First-principles data

- Heusler ScCu$_2$Ga [#225]: r2SCAN electrical resistivity at 300 K 17 micro-ohm cm
- Rb5TlF6 [C2/m]: r2SCAN electron effective mass along a direction 19° from the reciprocal axis c* 1.1 m₀, electron effective mass at 19° from the a axis 1.4 m₀, electron effective mass along [010] 1.6 m₀
- TaV$_2$Ge$_6$ [#21], using the TaNb$_2$Ge$_6$ cell parameters: r²SCAN+SOC density of electronic states g(E) within roughly 0.2 eV on either side of the Fermi level 0.504 states/eV per atom
- ZrSi$_3$CGe$_3$ [#38]: HSE06 lowest optical phonon frequency at Γ (imaginary shown as negative) -100.4 1/cm
- Ca2HfO4 [Pbam]: r²SCAN0 static k value 15
- TaW$_5$ [#12]: EAM (force field) lowest optical phonon frequency at Γ (imaginary shown as negative) 121.0 1/cm
- AuAl5Te8 [P-42m], at 300 K: r²SCAN+rVV10 50% thermal conductivity accumulation frequency at 100 nm grain size 59 1/cm, 90% thermal conductivity accumulation frequency at 100 nm grain size 277 1/cm
- Ta$_4$Al$_2$CN [#164], substitutional S impurity at the N site (SN), 1/4 substitution: r2SCAN cell length a 3.048 angstrom, c-axis length 14.29 angstrom, ⟨d⟩ from the doped site to its 6 NNs 2.362 angstrom, change in average atomic volume 2.718 %